defect chalcopyrite CdGa<sub>2</sub>Te<sub>4</sub> / an optimally tuned hybrid (PBE-based) / tuned short-range Fock exchange fraction α 29.6 % / quadratic spread of the Wannier function used to tune the functional 3.69 Å²
chalcopyrite ZnSnP<sub>2</sub> / an optimally tuned hybrid (PBE-based) / tuned short-range Fock exchange fraction α 21.4 % / quadratic spread of the Wannier function used to tune the functional 3.15 Å²